When KTaBr6 (space group F-43m) is calculated with r²SCAN+rVV10, the volume of the unit cell (32 atoms) is 1107 Å³.
When LaPd2Ge2 (space group I4/mmm) is calculated with PET-MAD-S 1.6 (machine-learned potential), the volume of the unit cell is 192.9 Å³ and the number of formula units Z is 2.
When ordered In0.5Ga0.5Se0.25S0.5Te0.25 (space group Cm) is calculated with HSE06+D3(BJ), the volume of the unit cell (16 atoms) is 410.5 Å³.
When TlBiTe2 (space group R-3m) is calculated with GGA-PBEsol, the volume of the unit cell (hexagonal axes) is 405.1 Å³ and the number of atoms in the cell is 12.
We ran r²SCAN+U on Mn2VO4 (space group I41/amd) and found that its volume of the unit cell (28 atoms) is 316.4 Å³.
When Li5Ni3Sn2O10 (space group P-1) is calculated with r²SCAN+U, the volume of the unit cell is 188.6 Å³ and the number of atoms in the cell is 20.
We ran GGA-PBE on Fe2CoPt5Ni2 (space group P4mm) and found that its volume of the unit cell is 136.5 Å³ and its number of formula units Z is 1.
When Cs2ScBr5 (space group P4/mmm) is calculated with BLYP, the volume of the unit cell is 376.8 Å³ and the number of atoms in the cell is 8.